Q: What does r2SCAN meta-GGA give for VFeAl in I4mm, no. 107?
A: The ΔEf is -0.20 eV per atom.

Q: What does SG4 give for Ca₂AuAl₇ in P4mm, no. 99?
A: The mean density of states in a window of roughly ±0.2 eV centred on EF is 0.236 states/eV per atom.

Q: What does HSE06 hybrid DFT give for Rb₂VBrCl₆ in C2, no. 5?
A: The calculated energy band gap is 2.48 eV.

Q: What does r2SCAN+SOC give for electrons as charge carriers in alpha-PbO2-type TiO₂?
A: The Seebeck coefficient S at T = 600 K and doping concentration 1e+18 cm⁻³ is -873 μV/K, the Seebeck coefficient S at T = 600 K and doping concentration 1e+19 cm⁻³ is -674 μV/K, the Seebeck coefficient S at T = 600 K and doping concentration 1e+20 cm⁻³ is -476 μV/K and the Seebeck coefficient S at T = 600 K and doping concentration 1e+21 cm⁻³ is -281 μV/K.

Task: estimate the r2SCAN meta-GGA result for LiBa₃Os₂O₉ in P6₃/mmc, no. 194.
Answer: Drude plasma frequency 0.59 eV, RMS Fermi velocity 0.84 ×10⁵ m/s, electrical resistivity times electron MFP 132 ×10⁻¹⁶ Ω m², smallest principal plasma frequency 0.47 eV, largest intraband plasma frequency 0.77 eV and electrical resistivity times electron mean free path (ρ·λ) for transport along the best axis 82.3 ×10⁻¹⁶ Ω m²

Task: estimate the r2SCAN+U result for CaLaCoO₄ in I4mm, no. 107.
Answer: magnitude of e²qQ/h at the La site 54.4 MHz, highest-frequency La NQR line 11.6 MHz, main component Vzz of the EFG tensor at Co 0.27 ×10²¹ V/m², Co-site field-gradient asymmetry parameter 0.00, magnitude of e²qQ/h at the Co site 2.76 MHz and highest-frequency Co NQR line 0.592 MHz

Task: estimate the r2SCAN+rVV10 result for YSBr in Pmmn, no. 59.
Answer: exfoliation energy 12.9 meV/Å^2

Q: What does r2SCAN meta-GGA give for BaNiSn in Pnma, no. 62?
A: The Ba 5d contribution to N(EF) in states per eV per Ba atom is 0.42, the Ni 3d contribution to N(EF) in states per eV per Ni atom is 0.72, the Sn 5s contribution to N(EF) in states per eV per Sn atom is 0.036 and the Sn 5p contribution to N(EF) in states per eV per Sn atom is 0.68.

Task: estimate the r2SCAN meta-GGA result for Sr₃Zn₄ in Immm, no. 71.
Answer: stiffness coefficient c44 13.5 GPa, stiffness coefficient c55 9.3 GPa and stiffness coefficient c66 17.8 GPa

Q: What does r2SCAN+SOC give for holes in CaO₂ in I4/mmm, no. 139?
A: The maximum S²σ/τ at room temperature is 28 ×10¹⁰ W/(m K² s), the maximum S²σ/τ at 600 K is 57 ×10¹⁰ W/(m K² s) and the maximum S²σ/τ at 900 K is 78 ×10¹⁰ W/(m K² s).

Q: What does r2SCAN meta-GGA give for LaRu₂Ga₅ in Immm, no. 71?
A: The volume is 18.3 A^3/atom.

Task: estimate the r2SCAN+rVV10 result for MnMo₂Se₄S₂ in Cc, no. 9.
Answer: bulk modulus B 46 GPa

Q: What does r2SCAN+rVV10 with HSE06 band edges give for interstitial H in Tc₃Se₄I in P2₁/c, no. 14?
A: The ZPL energy for hole capture by the 0 charge state is 1.12 eV, the relaxation energy for hole capture in charge state 0 is 0.69 eV, the mean phonon energy Eph for capture of a hole by the 0 charge state is 25 meV, the S (Huang–Rhys, lower bound) for h⁺ capture at q = 0 is 27.8 and the crossing-point barrier for nonradiative multiphonon hole capture by the center in charge state 0 is 0.07 eV.

Task: estimate the HSE06 hybrid DFT result for CsFeScS₃ in Cmcm, no. 63.
Answer: calculated Eg (direct) 1.81 eV

Q: What does HSE06+SOC give for NbP₂ in C2/m, no. 12?
A: The thermopower S (undoped, best-conducting direction, 300 K) is -2 μV/K, the thermopower S (undoped, best-conducting direction, 600 K) is -19 μV/K, the thermopower S (undoped, best-conducting direction, 900 K) is -35 μV/K, the undoped Seebeck coefficient along the second-best conducting direction at room temperature is 65 μV/K, the undoped Seebeck coefficient along the second-best conducting direction at 600 K is 69 μV/K and the undoped Seebeck coefficient along the second-best conducting direction at 900 K is 48 μV/K.

Task: estimate the r2SCAN meta-GGA result for Sc₆Sn₂CO in Fm-3m, no. 225.
Answer: DOS at the Fermi level 0.51 per eV per atom

Task: estimate the r2SCAN+rVV10 result for K₂Pt(OH)₆ in P-3, no. 147.
Answer: distance to the convex hull 18 meV/atom, crystal binding energy relative to isolated atoms 3.83 eV per atom, density ρ 4.04 g/cc and formation energy per atom including spin-orbit coupling -1.236 eV per atom

Q: What does r2SCAN+rVV10 give for Fr₂USe₄ in I4/mmm, no. 139?
A: The in-plane electron effective mass m*ab is 1.8 m0.

Q: What does r2SCAN meta-GGA give for CsKPb₂O₃ in C2, no. 5?
A: The density ρ is 6.083 g/cc, the average nearest-neighbour interatomic distance is 2.402 Å, the lattice constant a is 12.49 Å, the lattice parameter b is 8.831 Å, the unit-cell parameter c is 8.827 Å and the angle β between the conventional lattice vectors a and c is 134.6 deg.

Task: estimate the r2SCAN meta-GGA result for LiSiBO₄ in I-4, no. 82.
Answer: distance to the convex hull 0.0 meV/atom, crystal binding energy relative to isolated atoms 6.17 eV per atom and density ρ 2.77 g/cc

Q: What does r2SCAN meta-GGA give for V₄Cr in R-3m, no. 166?
A: The ⟨q_Bader⟩(V) is 0.19 e and the ⟨q_Bader⟩(Cr) is -0.75 e.

Q: What does HSE06 hybrid DFT give for Nd₃Ga₃Ge₂O₁₀S₃ in P-62c, no. 190?
A: The lattice constant a is 10.073 Å and the unit-cell parameter c is 7.361 Å.
When it is measured, a = 10.016, c = 7.337 Å (hexagonal, single crystal).

Task: estimate the DFT (PBEsol) result for LiZnSeCl in R3m, no. 160.
Answer: ΔEf -1.19 eV per atom

Task: estimate the r2SCAN meta-GGA result for Ba₂MgTe₂Cl₂ in I4/mmm, no. 139.
Answer: lowest zone-centre optic mode frequency (negative when imaginary) -44.59 cm^-1, average electronic part of the relative permittivity 4.248, isotropically averaged refractive index n(λ → ∞) 2.061 and linear birefringence (e-ray index minus o-ray index) -0.213